Calculated properties

Formula; Space group; Functional; Unit cell volume [Å³]; Number of formula units Z; Volume per atom [Å³]
AlB2-type YB2; P6/mmm; PBE+D3; 35.37; 1; 11.79